| Crystal | Symmetry | System | Functional | Result |
|---|---|---|---|---|
| GaInSSe | R3m | - | SevenNet-0 (machine-learned potential) | lowest Γ-point phonon frequency excluding acoustic modes (imaginary reported as negative) 43.98 cm⁻¹ |
| TlReO4 | P21/c | - | r²SCAN | electron effective mass m_e* along the c direction 1.6 m₀; electron mass parallel to the a-axis 3.8 m₀; effective electron mass in the b direction 18 m₀ |
| tetragonal ordered Cs0.5Na0.5TlBr4 | I-4 | - | r2SCAN+rVV10 shifted to the HSE06 gap | refractive index perpendicular to the c axis at 589 nm 2.08; c-axis refractive index at 589 nm 2.03 |
| ZrNi8Zn3 | P3m1 | neutral Zn vacancy (next to 12 Ni and 4 Zn), 36-atom cell | PBEsol | DOS within ~0.4 eV of E_F 1.075 states/eV per atom |